DFT results

| formula | symmetry | case | method | result |
|---|---|---|---|---|
| ordered Ta1.5Nb1.5Pt | R32 | 1/1 superlattice | PBEsol+DMFT | Sommerfeld coefficient γ 12.964 mJ/(mol K²) |
| Ag5NiMg6 | Immm | - | DFT (r2SCAN) | distance to the convex hull 28 meV/atom; cohesive energy (E_coh) 2.61 eV per atom; DOS(E_F) 0.33 per eV per atom; bare electronic specific heat coefficient γ 9.5 mJ/(mol K²); density ρ 5.94 g/cm³ |
| Ti2WC2Si | P6_3/mmc | - | PBEsol+DMFT | Sommerfeld coefficient γ 6.174 mJ/(mol K²) |
| gamma-Nb4N3 | - | - | DFT (r2SCAN) | constant-pressure heat capacity at room temperature 142.8 J/(mol K); specific heat (300 K) 0.345 J g⁻¹ K⁻¹; electronic part of the specific heat 2.1 J/(mol K) |